Calculated properties

compound  symmetry  system  method  result
LiNbO3-type ZnTiO3  R3c, no. 161  Va_Zn^0 center, Zn-rich  r2SCAN  unrelaxed formation energy 6.97 eV
Ca4Bi2Te  I-42d, no. 122  Va_Ca^0 center, Ca-rich  r2SCAN+rVV10  unrelaxed formation energy 3.52 eV
Bi7O5F11  C2  neutral Bi vacancy, site 2a at 0 0 0, Bi-rich  r2SCAN  unrelaxed formation energy 9.45 eV; change of net moment 1 μB
V4SiC2  Cmcm  neutral V vacancy, site 4c at 0 0.42 0.25, V-rich  r2SCAN  unrelaxed formation energy 3.09 eV; change of net moment 0.0 μB
ZrAl3-type Pd3In  I4/mmm, no. 139  Va_In^0 center, In-rich  r2SCAN  unrelaxed formation energy 3.71 eV
Ti2AlN  P63/mmc  neutral Ti vacancy, Ti-rich  r2SCAN  unrelaxed formation energy 4.05 eV; change of net moment 0.0 μB
Fe3Al2Si3  P-1, no. 2  Va_Fe^0 center, site 2i at 0.36 0.03 0.23, Fe-rich  r2SCAN  unrelaxed formation energy 2.23 eV; change of net moment 0.0 μB
chopinite Mg3(PO4)2  P21/c  neutral P vacancy, P-rich  r2SCAN  unrelaxed formation energy 16.47 eV; change of net moment 1 μB
Ta  P-421m, no. 113  Va_Ta^0 center, site 8f at 0.07 0.76 0.25, Ta-rich  r2SCAN  unrelaxed formation energy 3.85 eV; change of net moment 0.0 μB
CaFe2O4-type BaGd2O4  -  Va_Ba^0 center, Ba-rich  r2SCAN  unrelaxed formation energy 9.23 eV; change of net moment 1.9 μB
Mn3P  I-4  neutral Mn vacancy, site 8g at 0.18 0.72 0.49, Mn-rich  r2SCAN  unrelaxed formation energy 1.11 eV; change of net moment 3 μB
langasite-type Ca3Ga3TaSi2O14  -  Va_O^0 center, site 6g at 0.08 0.23 0.24, O-rich  r2SCAN  unrelaxed formation energy 5.83 eV; change of net moment 0.0 μB